- hexagonal Zn3Cu13 (P-6m2, hexagonal): r2SCAN meta-GGA interband ε2 (3 eV) 6.0, interband ε2 (5 eV) 7.2
- BiMo2O6 (C2/c): r2SCAN meta-GGA density 7.25 g/cm³, energy above competing phases 35 meV/atom, cohesive energy 5.29 eV/atom, states at Fermi level 0.35 per eV per atom
- cubic AlRuCrHf (F-43m, cubic), up-up-down-down magnetic structure: DFT-LDA calculated band gap 0.00 eV
- monoclinic Cr2MnNa3O6 (C2/m, monoclinic): r2SCAN+U volume 10.3 Å³ per atom